First-principles data

Within DFT-r2SCAN, YBCO-247 (Ba4Y2Cu7O15) is found to have a logarithmic derivative of the magnetic moment with respect to volume of 0.48 and a bulk modulus under hydrostatic loading of 117 GPa.
Ir2O8RuV (Immm, orthorhombic) was studied in DFT-HSE06 (remark: doubtful: the cells may be in different spin or electronic states, so their differences needn't come from the stated change), where its magnetic moment equals 0.08 μ_B/atom.
Within DFT-r2SCAN, O9Rh2Se3 (P6_3/m, hexagonal) is found to have a ΔE_f of -0.78 eV per atom.
Within DFT-r2SCAN, Cu3IrSc4 (R-3m, rhombohedral) is found to have an incompressibility of 112 GPa.
B4Nb3 (Immm, orthorhombic) ([010], [100] shear strain component = +3%) was studied in LAK, where its density of states within about 0.2 eV of the Fermi energy equals 0.274 states/eV per atom.
The 2p core orbital of nickel in BNi3 (Pnma, orthorhombic) (reference: NiAl, in space group 221) was studied in DFT-r2SCAN, where its BE relative to E_F equals 852.39 eV, its core-level shift equals -0.41 eV, its core-level shift in the initial-state approximation equals -0.14 eV and its final-state relaxation component of ΔBE equals -0.27 eV.
Au2Pd8S (P-1, triclinic) was studied in DFT-r2SCAN, where its closest Pd–S contact distance equals 2.22 Å, its closest Pd–Au contact distance equals 2.76 Å and its distance between nearest palladium atoms equals 2.77 Å.
Ba3Ir2Sn4 (C2/m, monoclinic) was studied in DFT-r2SCAN (remark: metallic, and in good metals electrons carry most of the heat), where its B/G ratio equals 2.23, its longitudinal sound velocity v_L equals 3.02 km s⁻¹, its transverse speed of sound equals 1.60 km s⁻¹, its average sound velocity equals 1.79 km s⁻¹, its Θ_D equals 171 K and its κ_ph,min equals 0.36 W/m·K.
Within r2SCAN+rVV10 with HSE06 band edges, interstitial H in Cu2CdSnTe2S2 (Fmm2) (in the growth that favours it most) (remark: further charges may be stable) is found to have a formation energy with the Fermi level at midgap of 1.29 eV.
N on S's site in Cu2CdSnSe2S2 (Fmm2) (in the growth that favours it most) was studied in r2SCAN with HSE06 band edges, where its formation energy with the Fermi level at midgap equals 2.95 eV.
Ba3(BO3)P (P63/mmc) was studied in DFT-r2SCAN, where its V_zz at the B nucleus equals 2.69 ×10²¹ V/m², its B quadrupolar asymmetry parameter η_Q equals 0.00, its B NQCC (absolute value) equals 2.64 MHz, its highest B NQR frequency equals 1.32 MHz, its V_zz at the P nucleus equals -1.10 ×10²¹ V/m² and its P quadrupolar asymmetry parameter η_Q equals 0.00.
Within r2SCAN+U, Ba3CuNb2O9 (C2/m, monoclinic) is found to have an average Bader charge of Ba of 1.60 e, an average Bader charge of Cu of 1.27 e, an average Bader charge of Nb of 2.80 e and an average Bader charge of O of -1.30 e.
La3N4Nb2P2 (I4/mmm, tetragonal) was studied in DFT-r2SCAN, where its lanthanum 5d density of states at the Fermi energy per eV per lanthanum atom equals 0.14, its lanthanum 4f density of states at the Fermi energy per eV per lanthanum atom equals 0.048, its niobium 4d density of states at the Fermi energy per eV per niobium atom equals 0.52, its phosphorus 3p density of states at the Fermi energy per eV per phosphorus atom equals 0.15 and its nitrogen 2p density of states at the Fermi energy per eV per nitrogen atom equals 0.033.
Within r2SCAN+rVV10, B4BaCs2In4N4 (P-6m2, hexagonal) is found to have a computed electronic band gap of 0.00 eV.
Within DFT-r2SCAN, Mo2OsTa6 (C2/m, monoclinic) is found to have a density of states at the Fermi energy including spin-orbit interaction of 0.46 per eV per atom.
CoSn2 (I4/mcm) (+3% uniaxial strain along [100], other dimensions held) was studied in DFT (LDA), where its density of states within about 0.2 eV of the Fermi energy equals 0.554 states/eV per atom.
α-ThC2 (C2/c) was studied in DFT-r2SCAN, where its dν/dP of the highest-wavenumber mode equals 2.9 cm-1/GPa, its Grüneisen constant of the highest-frequency vibration equals 0.23, its minimum mode Grüneisen parameter for frequencies at or above 50 cm-1 equals 0.23 and its B equals 122 GPa.
Within rev-vdW-DF2, BrH2I3Y2 (P-3m1, trigonal) (ordered, space group P-3m1, 5% unlike pairs) is found to have a ΔE_f of -1.55 eV per atom.
CdCs2O4Sn (I-4, tetragonal) was studied in r2SCAN shifted to the HSE06 gap, where its n_⊥c (λ = 589 nm) equals 1.90 and its refractive index along the c axis at 589 nm equals 1.85.
ordered Mg0.6Zn0.4Se0.4Te0.6 (Imm2, orthorhombic) was studied in SevenNet-0 (machine-learned potential), where its incompressibility equals 42 GPa.
CuTa2O6 (P-1) was studied in r2SCAN+U, where its energy above the ground-state hull equals 60 meV/atom, its calculated density equals 7.75 g/cc and its DFT+SOC formation energy equals -2.610 eV per atom.
Within r2SCAN+rVV10, Bi0.58Pb0.42Ox glass (remark: a learned potential made the glass) is found to have an optical relative permittivity ε_opt of 5.25 and a static dielectric constant ε_0 of 25.6.
Within DFT-r2SCAN, O6Rb2Sr2U (C2/m, monoclinic) is found to have an energy above the ground-state hull of 13 meV/atom, a cohesive energy of the solid of 5.39 eV per atom, a calculated density of 5.08 g/cc and a DFT+SOC formation energy of -2.901 eV per atom.
Within Hartree-Fock, AgInMnS3 (P1, triclinic) (under biaxial strain of +2% in the (001) plane, other dimensions fixed) is found to have a largest atomic spin magnetic moment of 4.788 μB, an E_strain of 6.988 meV/atom and an average in-plane stress (tensile positive) of 1.990 GPa.